{"compound": "KHgI3·H2O", "space_group": "Pna21", "method": "r²SCAN+rVV10", "average electron effective mass [m_e]": 0.34}
{"compound": "NaLiB2N2H10", "space_group": "P-1", "method": "r²SCAN+rVV10", "average electron effective mass [m_e]": 1.50}
{"compound": "FrKSe5", "space_group": "Cm", "method": "r²SCAN+rVV10", "average electron effective mass [m_e]": 0.47}
{"compound": "tin titanium oxide (Sn₂TiO₄)", "space_group": "P4₂/mbc", "system": "-1.5% strain applied along the [110] axis", "method": "r2SCAN meta-GGA", "average electron effective mass [m_e]": 1.42}
{"compound": "I₂SiY₂", "space_group": "P-3m1", "method": "r²SCAN+rVV10", "average electron effective mass [m_e]": 0.32}
{"compound": "holmium phosphide (HoP₅)", "space_group": "P2₁/m", "method": "r2SCAN meta-GGA", "average electron effective mass [m_e]": 0.49}
{"compound": "AlPSi", "space_group": "P3m1", "method": "DFT (PBEsol)", "average electron effective mass [m_e]": 0.33}
{"compound": "rubidium potassium vanadium bromide (RbKV₂Br₈)", "space_group": "R-3", "method": "r²SCAN+U+rVV10", "average electron effective mass [m_e]": 14.00}
{"compound": "copper technetium chloride (CuTcCl₆)", "space_group": "C2/m", "method": "r²SCAN+rVV10", "average electron effective mass [m_e]": 3.10}
{"compound": "copper plutonium chloride (Cu₂PuCl₈)", "space_group": "P-1", "method": "r²SCAN+rVV10", "average electron effective mass [m_e]": 13.00}
{"compound": "potassium protactinium neptunium oxide (K₂PaNpO₆)", "space_group": "Fm-3m", "method": "r2SCAN meta-GGA", "average electron effective mass [m_e]": 9.40}
{"compound": "Al₄AsBiPSb", "space_group": "Pm", "method": "vdW-DF3-opt2", "average electron effective mass [m_e]": 0.09}
{"compound": "YScCmSbO₇", "space_group": "Imma", "method": "r2SCAN meta-GGA", "average electron effective mass [m_e]": 0.56}
{"compound": "strontium lead fluoride (SrPbF₄)", "space_group": "R-3m", "method": "DFT (PBEsol)", "average electron effective mass [m_e]": 0.59}
{"compound": "rubidium titanium selenide (Rb₂TiSe₃)", "space_group": "Cmcm", "method": "r²SCAN+rVV10", "average electron effective mass [m_e]": 0.96}
{"compound": "O₁₀P₂Sn₅", "space_group": "P-1", "method": "r2SCAN meta-GGA", "average electron effective mass [m_e]": 0.94}
{"compound": "Rb3K3Bi2", "space_group": "P3m1", "method": "r²SCAN+rVV10", "average electron effective mass [m_e]": 0.11}
{"compound": "cesium sodium gallium hydride (CsNaGa₂H₈)", "space_group": "R-3", "method": "r2SCAN meta-GGA", "average electron effective mass [m_e]": 0.64}
{"compound": "Na3UO4", "space_group": "I4/mmm", "method": "DFT (PBEsol)", "remark": "doubtful: the gap is so narrow that the bands may be inverted", "average electron effective mass [m_e]": 2.75}
{"compound": "cesium magnesium cadmium arsenide (Cs₂MgCdAs₂)", "space_group": "P-4m2", "method": "r²SCAN+rVV10", "average electron effective mass [m_e]": 0.28}
{"compound": "La2ScCrSe6", "space_group": "P21/c", "method": "r2SCAN meta-GGA", "average electron effective mass [m_e]": 0.89}
{"compound": "C32H22F10N2O6", "space_group": "P-1", "method": "r²SCAN+rVV10", "average electron effective mass [m_e]": 24.00}
{"compound": "lithium zinc chromium fluoride (LiZnCrF₆)", "space_group": "P-31c", "method": "r²SCAN+U", "average electron effective mass [m_e]": 5.20}
{"compound": "RbCdIrBr4Cl2", "space_group": "C2", "method": "HISS", "average electron effective mass [m_e]": 1.92}